Li3Zn2Sn4 (No. 194), (10-10) surface by r2SCAN (remark: perhaps lowered by a distortion) → specific surface energy 0.42 J m-2
MnIrSi (No. 62), (100) surface by r2SCAN → specific surface energy 1.92 J m-2
TbRuB2 (No. 62), (100) surface, terminated by Tb over 2 B by r2SCAN → specific surface energy 2.34 J m-2
Au6CuAl2 (No. 69), (001) surface, 6.2 Å film by HSE06 (remark: doubtful: it includes the strain energy of another functional's geometry) → specific surface energy 1.03 J m-2